First-principles data

* TaWCN (Cm): r2SCAN net magnetization 0.00 μ_B/atom
* InGa3TiSb5 (R3m), with the lattice vectors of InGa3AlSb5: TASK net magnetization 0.10 μ_B/atom
* Sc2Nb7Ni (P4/mmm): r2SCAN net magnetization 0.00 μ_B/atom
* Ca2ScRuO6 (Fm-3m): LDA (remark: not the ground state) net magnetization 0.11 μ_B/atom
* Zr2Co3Pt3 (Pmmm): r2SCAN net magnetization 0.33 μ_B/atom
* Ba2NiRhSi2 (P-4m2): r2SCAN+rVV10 net magnetization 0.00 μ_B/atom
* Ba3AgGa (C2/m): r2SCAN net magnetization 0.04 μ_B/atom
* Y2V2Fe15 (R-3m): r2SCAN net magnetization 1.72 μ_B/atom